First-principles data

Crystal  Symmetry  Method  Remark  Result
HfZrPdP  P2₁/m, monoclinic  PBE  -  unit cell volume 144.4 Å³; number of atoms in the cell 8; volume per atom 18.05 Å³
AuTl  Pnma, orthorhombic  OFR2  -  unit cell volume 185.6 Å³; number of formula units Z 4
CaCo₂O₃  Cmmm, orthorhombic  r2SCAN  -  unit cell volume (Z = 2) 141.4 Å³; volume per atom 11.78 Å³
LiLa₂AuO₆  P2₁/c, monoclinic  r2SCAN  -  unit cell volume (20 atoms) 250.8 Å³
AuS  C2/m  r2SCAN+D3(BJ)  -  unit cell volume 173.0 Å³; number of formula units Z 4; volume per atom 21.62 Å³
Y2PTe  C2/m  r2SCAN+rVV10  -  unit cell volume 205.4 Å³; number of formula units Z 2
Bi2OS2  Ibam  LDA  -  unit cell volume 419.8 Å³; number of formula units Z 4
Sn₂WSiO₈  R3m, rhombohedral  PET-OMat-S (machine-learned potential)  -  unit cell volume (hexagonal axes) 982.3 Å³; number of formula units Z 3
Ga₂ZrF₆  P-3m1, trigonal  HSE06+D3  -  unit cell volume 173.2 Å³; number of atoms in the cell 9
RhIn₂  Fm-3m, cubic  WC  -  unit cell volume (Z = 4) 253.7 Å³
ThPbI₂Br₄  Cc, monoclinic  PBEsol  -  unit cell volume 1240 Å³; number of atoms in the cell 32; volume per atom 38.76 Å³
KNaCaSiO₄  I-4, tetragonal  r2SCAN  -  unit cell volume (16 atoms) 232.5 Å³
SmSCl  Pmmn  r2SCAN+rVV10  -  unit cell volume 165.1 Å³; number of formula units Z 2
ThNbN₃  Pm-3m, cubic  r2SCAN  -  unit cell volume (5 atoms) 66.25 Å³; volume per atom 13.25 Å³
KBaZn2Sb4  P4mm  r2SCAN+rVV10  -  unit cell volume 240.1 Å³; number of atoms in the cell 8
AuGeTe4  C2/m  r2SCAN+rVV10  -  unit cell volume (Z = 2) 317.6 Å³
GeIn₂Te₄  R-3m, rhombohedral  rev-vdW-DF2  -  unit cell volume (hexagonal axes, 21 atoms) 631.5 Å³
LaPd₃B  Pm-3m, cubic  PBEsol  doubtful  unit cell volume (5 atoms) 82.16 Å³
InGaSb₂  Cm, monoclinic  MACE-MPA-0 (machine-learned potential)  -  unit cell volume 1050 Å³; number of formula units Z 8
MgZrIrPd  F-43m  r2SCAN  -  unit cell volume (Z = 4) 268.3 Å³
BaW₂O₆  C2/m, monoclinic  r2SCANh  -  unit cell volume 270.9 Å³; number of atoms in the cell 18; volume per atom 15.05 Å³
LuZrPSe  R3m, rhombohedral  rev-vdW-DF2  -  unit cell volume (hexagonal axes, 12 atoms) 245.1 Å³
elemental tantalum  Fd-3m, cubic  HSE06  -  unit cell volume 442.0 Å³; number of atoms in the cell 24
ScGaN2  R-3m  PET-OMAD-S (machine-learned potential)  -  unit cell volume (hexagonal axes, 12 atoms) 123.3 Å³
Zr₂TiAl₃  P6₃/mmc, hexagonal  PBEsol  -  unit cell volume (Z = 2) 216.2 Å³; volume per atom 18.02 Å³
ZrTiPd  P4/nmm, tetragonal  r2SCAN-L  -  unit cell volume 108.8 Å³; number of formula units Z 2; volume per atom 18.14 Å³
TiNbAl6  C2/m  PBEsol  -  unit cell volume 249.9 Å³; number of atoms in the cell 16
Sr2SiGeN4  I-4  PBEsol  -  unit cell volume (16 atoms) 216.9 Å³
YLu3Ni4Sb4  P-43m  r2SCAN+rVV10  -  unit cell volume 241.4 Å³; number of formula units Z 1
BaNb2O6  Pmma  PBEsol  -  unit cell volume 251.2 Å³; number of formula units Z 2; volume per atom 13.96 Å³
Ba₃Sr  P-6m2, hexagonal  LDA  -  unit cell volume 207.7 Å³; number of formula units Z 1; volume per atom 51.93 Å³
CaCdC2O6  R-3  PBEsol  -  unit cell volume (hexagonal axes, 30 atoms) 354.4 Å³